According to DFT (PBEsol), Cr3SiB4 (Pmmm) has a conventional cell volume of 65.44 Å³ and a number of atoms in the cell of 8.
At the BEEF-vdW level, Sc2HgIn (Fm-3m) shows a conventional cell volume of 363.7 Å³ and a number of atoms in the cell of 16.
At the PET-OMAD-S (machine-learned potential) level, Na2SrGeBr6 (R3) shows a conventional cell volume (hexagonal axes) of 931.9 Å³ and a number of atoms in the cell of 30.
At the PBE+D3(BJ) level, ScIn2P2As (P-6m2) shows a conventional cell volume (6 atoms) of 163.1 Å³ and a volume per atom of 27.19 Å³.
At the SevenNet-0 (machine-learned potential) level, Hf3Ir5 (Pbam) shows a conventional cell volume of 265.1 Å³, a number of formula units Z of 2 and a volume per atom of 16.57 Å³.
According to DFT (PBEsol), WMoO6 (P4/mmm) has a conventional cell volume of 109.7 Å³ and a number of formula units Z of 1.
At the BLYP level, ScAgLiAl (F-43m) shows a conventional cell volume (Z = 4) of 284.0 Å³.
At the MACE-MPA-0 (machine-learned potential) level, Pb6S3Se2Te (P3m1) shows a conventional cell volume (12 atoms) of 442.0 Å³.